Calculated properties

MgS (P63mc), holes; HSE06 + SOC; Seebeck coefficient S at T = 300 K and doping concentration 1e+18 cm⁻³ 621 μV/K; Seebeck coefficient S at T = 300 K and doping concentration 1e+19 cm⁻³ 424 μV/K; Seebeck coefficient S at T = 300 K and doping concentration 1e+20 cm⁻³ 240 μV/K; Seebeck coefficient S at T = 300 K and doping concentration 1e+21 cm⁻³ 113 μV/K
HfZrON2 (I4mm, No. 107), electrons as charge carriers; r2SCAN + SOC; Seebeck coefficient S at T = 300 K and doping concentration 1e+18 cm⁻³ -501 μV/K; Seebeck coefficient S at T = 300 K and doping concentration 1e+19 cm⁻³ -304 μV/K; Seebeck coefficient S at T = 300 K and doping concentration 1e+20 cm⁻³ -116 μV/K; Seebeck coefficient S at T = 300 K and doping concentration 1e+21 cm⁻³ -15 μV/K
Cu2ZnSnSe3S (P1, No. 1), electrons as charge carriers; r2SCAN + SOC (remark: The undoped crystal's own electrons and holes change the coefficient by 10 μV/K or more up to 10¹⁸ per cm³ at 600 K and up to 10¹⁹ at 900 K, and the second set's often at heavier doping and lower temperature too. Those values hang on the gap, and on giving electrons and holes the same relaxation time. r2SCAN usually makes a gap too narrow. HSE06 gives these bands a gap of 0.86 eV); Seebeck coefficient S at T = 300 K and doping concentration 1e+18 cm⁻³ -156 μV/K; Seebeck coefficient S at T = 300 K and doping concentration 1e+19 cm⁻³ -58 μV/K; Seebeck coefficient S at T = 300 K and doping concentration 1e+20 cm⁻³ -60 μV/K
ilmenite-type TiSnO3 (R-3, No. 148), electrons as charge carriers; HSE06 + SOC; Seebeck coefficient S at T = 300 K and doping concentration 1e+18 cm⁻³ -742 μV/K; Seebeck coefficient S at T = 300 K and doping concentration 1e+19 cm⁻³ -543 μV/K; Seebeck coefficient S at T = 300 K and doping concentration 1e+20 cm⁻³ -345 μV/K; Seebeck coefficient S at T = 300 K and doping concentration 1e+21 cm⁻³ -145 μV/K
SrTaSbO6 (P-31c), electrons; HSE06 + SOC; Seebeck coefficient S at T = 300 K and doping concentration 1e+18 cm⁻³ -574 μV/K; Seebeck coefficient S at T = 300 K and doping concentration 1e+19 cm⁻³ -376 μV/K; Seebeck coefficient S at T = 300 K and doping concentration 1e+20 cm⁻³ -179 μV/K; Seebeck coefficient S at T = 300 K and doping concentration 1e+21 cm⁻³ -29 μV/K
In3AlP4 (P-43m), holes; HSE06 + SOC; Seebeck coefficient S at T = 300 K and doping concentration 1e+18 cm⁻³ 552 μV/K; Seebeck coefficient S at T = 300 K and doping concentration 1e+19 cm⁻³ 357 μV/K; Seebeck coefficient S at T = 300 K and doping concentration 1e+20 cm⁻³ 179 μV/K; Seebeck coefficient S at T = 300 K and doping concentration 1e+21 cm⁻³ 54 μV/K
CaMoO4 (C2/m, No. 12), electrons as charge carriers; HSE06 + SOC; Seebeck coefficient S at T = 300 K and doping concentration 1e+18 cm⁻³ -597 μV/K; Seebeck coefficient S at T = 300 K and doping concentration 1e+19 cm⁻³ -399 μV/K; Seebeck coefficient S at T = 300 K and doping concentration 1e+20 cm⁻³ -208 μV/K; Seebeck coefficient S at T = 300 K and doping concentration 1e+21 cm⁻³ -55 μV/K
CaIn2S4 (Cccm), electrons; HSE06 + SOC; Seebeck coefficient S at T = 300 K and doping concentration 1e+18 cm⁻³ -352 μV/K; Seebeck coefficient S at T = 300 K and doping concentration 1e+19 cm⁻³ -178 μV/K; Seebeck coefficient S at T = 300 K and doping concentration 1e+20 cm⁻³ -123 μV/K; Seebeck coefficient S at T = 300 K and doping concentration 1e+21 cm⁻³ -39 μV/K
K2AgBi (Cmcm, No. 63), positive charge carriers (holes); HSE06 + SOC; Seebeck coefficient S at T = 300 K and doping concentration 1e+18 cm⁻³ 631 μV/K; Seebeck coefficient S at T = 300 K and doping concentration 1e+19 cm⁻³ 433 μV/K; Seebeck coefficient S at T = 300 K and doping concentration 1e+20 cm⁻³ 236 μV/K; Seebeck coefficient S at T = 300 K and doping concentration 1e+21 cm⁻³ 73 μV/K
WSiO5 (C2/c, No. 15), electrons as charge carriers; HSE06 + SOC; Seebeck coefficient S at T = 300 K and doping concentration 1e+18 cm⁻³ -633 μV/K; Seebeck coefficient S at T = 300 K and doping concentration 1e+19 cm⁻³ -435 μV/K; Seebeck coefficient S at T = 300 K and doping concentration 1e+20 cm⁻³ -243 μV/K; Seebeck coefficient S at T = 300 K and doping concentration 1e+21 cm⁻³ -82 μV/K
HgZn3O4 (Pmn21, No. 31), positive charge carriers (holes); r2SCAN + SOC (remark: The undoped crystal's own electrons and holes change the coefficient by 10 μV/K or more up to 10¹⁹ per cm³ at 300 K, up to 10²⁰ at 600 K and up to 10²⁰ at 900 K, and the second set's often at heavier doping and lower temperature too. Those values, of which some even have their sign reversed, hang on the gap, and on giving electrons and holes the same relaxation time. r2SCAN usually makes a gap too narrow. HSE06 gives these bands a gap of 1.22 eV); Seebeck coefficient S at T = 300 K and doping concentration 1e+18 cm⁻³ -116 μV/K; Seebeck coefficient S at T = 300 K and doping concentration 1e+19 cm⁻³ 274 μV/K; Seebeck coefficient S at T = 300 K and doping concentration 1e+20 cm⁻³ 217 μV/K; Seebeck coefficient S at T = 300 K and doping concentration 1e+21 cm⁻³ 91 μV/K
In4As3P (Pmm2, No. 25), positive charge carriers (holes); HSE06 + SOC; Seebeck coefficient S at T = 300 K and doping concentration 1e+18 cm⁻³ 438 μV/K; Seebeck coefficient S at T = 300 K and doping concentration 1e+19 cm⁻³ 250 μV/K; Seebeck coefficient S at T = 300 K and doping concentration 1e+20 cm⁻³ 104 μV/K; Seebeck coefficient S at T = 300 K and doping concentration 1e+21 cm⁻³ 37 μV/K